DFT results

With r2SCAN+rVV10 with HSE06 band edges, we obtain for interstitial H in wurtzite CdTe in P63mc (in the growth that favours it most) a formation energy for E_F in the middle of the band gap of 1.92 eV.